According to rVV10, CO2 (R-3m) (remark: doubtful: two programs disagree under rVV10) has a volume of the conventional unit cell (hexagonal axes, Z = 3) of 123.7 Å³ and a volume per atom of 13.75 Å³.
According to r²SCAN+D4, nickel (Ni) has a volume of the conventional unit cell (4 atoms) of 41.68 Å³ and a volume per atom of 10.42 Å³.
According to r2SCAN, intermetallic FePtAu$_{2}$ (P4mm, #99) has a volume of the conventional unit cell of 63.00 Å³, a number of atoms in the cell of 4 and a volume per atom of 15.75 Å³.
According to r2SCAN, Na6NiSi2 (P-3m1) has a volume of the unit cell (Z = 2) of 533.2 Å³.
According to r²SCAN+rVV10, RbAlSiS4 (I-4) has a cell volume V of 363.7 Å³ and a number of formula units Z of 2.
According to BEEF-vdW, Mg3Zn3S4Te2 (P3m1) has a cell volume V of 302.1 Å³ and a number of formula units Z of 1.
At the PBE+D3(BJ) level, SnPt2S3Se3 (Cm) shows a cell volume (18 atoms) of 371.6 Å³.
According to r2SCAN, Na$_{3}$AuO (sodium gold oxide) (Pm$\bar{3}$m, #221) has a volume of the conventional unit cell (5 atoms) of 93.05 Å³.
At the PBE+D3(BJ) level, magnesium oxide (MgO) shows a volume of the conventional unit cell (8 atoms) of 74.16 Å³.
At the PBE level, c-boron phosphide shows a volume of the unit cell (Z = 4) of 93.96 Å³.
At the MACE-MPA-0 (machine-learned potential) level, Zr4FeNi (I422) shows a unit cell volume of 223.7 Å³ and a number of atoms in the cell of 12.
According to HSE06, AlMoO3 (R-3) has a volume of the unit cell (hexagonal axes) of 293.1 Å³ and a number of atoms in the cell of 30.
At the PBEsol level, intermetallic W$_{2}$Pd$_{12}$InGa (I4/mmm, #139) shows a unit cell volume (32 atoms) of 473.8 Å³ and a volume per atom of 14.81 Å³.
According to r²SCAN+rVV10, GeTaWS7 (P-1) has a unit cell volume of 862.4 Å³, a number of formula units Z of 4 and a volume per atom of 21.56 Å³.
At the PBEsol level, YWN$_{3}$ (yttrium tungsten nitride) (C2/c, #15) shows a unit-cell volume (Z = 8) of 587.0 Å³.
At the r2SCAN level, Ba$_{3}$YIn$_{2}$O$_{4}$ (barium yttrium indium oxide) (P2$_{1}$/m, #11) shows a conventional cell volume of 456.8 Å³ and a number of formula units Z of 2.